According to r2SCAN meta-GGA, Sc₂Pd₃PtGa₂ (Pn3̄m) has a magnetic moment of 0.00 μB per formula unit.
According to r2SCAN meta-GGA, LiBF4 (F222) has a magnetic moment of 0.00 μB per formula unit.